Calculated properties

monolayer MoS₂/Os(0001) was studied in r2SCAN+rVV10, where its unrelaxed work of adhesion equals 1.627 J/m^2, its equilibrium interlayer distance deq equals 2.321 Å, its contact work function equals 5.451 eV and its vacuum-level shift ΔE_vac upon sheet adsorption equals -0.635 eV.

Within r2SCAN+rVV10, monolayer antimonene/RuAl(110) (remark: the sheet didn't stay whole) is found to have an unrelaxed work of adhesion of 2.49 J/m^2, an equilibrium interlayer distance deq of 2.37 Å, a contact work function of 4.88 eV and a vacuum-level shift ΔE_vac upon sheet adsorption of -0.549 eV.

Within r2SCAN+rVV10, monolayer antimonene/Cu(110) is found to have an unrelaxed work of adhesion of 1.206 J/m^2, an equilibrium interlayer distance deq of 2.389 Å, a contact work function of 4.489 eV and a vacuum-level shift ΔE_vac upon sheet adsorption of -0.382 eV.

monolayer Bi₂Se₃/graphite was studied in r2SCAN+rVV10, where its unrelaxed work of adhesion equals 0.280 J/m^2, its contact work function equals 4.32 eV and its vacuum-level shift ΔE_vac upon sheet adsorption equals 0.485 eV.

monolayer α-In₂Se₃ (tetrahedral In down)/Zn(0001) was studied in r2SCAN+rVV10, where its unrelaxed work of adhesion equals 0.323 J/m^2, its equilibrium interlayer distance deq equals 3.32 Å, its contact work function equals 4.340 eV and its vacuum-level shift ΔE_vac upon sheet adsorption equals 1.244 eV.

Within r2SCAN+rVV10, monolayer HfS2 on Co(0001) is found to have an unrelaxed work of adhesion of 1.15 J/m^2, an equilibrium interlayer distance deq of 2.14 Å, a contact work function of 5.19 eV and a vacuum-level shift ΔE_vac upon sheet adsorption of -0.127 eV.

Within r2SCAN+rVV10, monolayer WSe₂/W(111) is found to have an unrelaxed work of adhesion of 1.25 J/m^2, an equilibrium interlayer distance deq of 2.24 Å, a contact work function of 4.21 eV and a vacuum-level shift ΔE_vac upon sheet adsorption of -0.0526 eV.

monolayer WSi₂N₄/Au(100) was studied in r2SCAN+rVV10, where its unrelaxed work of adhesion equals 0.487 J/m^2, its equilibrium interlayer distance deq equals 3.11 Å, its contact work function equals 5.14 eV and its vacuum-level shift ΔE_vac upon sheet adsorption equals -0.786 eV.

Within r2SCAN+rVV10, monolayer MoS2 on Ir(110) is found to have an unrelaxed work of adhesion of 1.94 J/m^2, an equilibrium interlayer distance deq of 2.15 Å and a contact work function of 4.88 eV.